Simulation summary

r²SCAN run on La6TcO12 in R-3, #148 finished: computed least direct gap = 0.38 eV, computed band gap with spin-orbit coupling = 0.31 eV